{"formula": "Nb5InCa10O24", "sg": "P-1", "xc": "HSE06", "magnetic moment [μB per atom]": 0.00}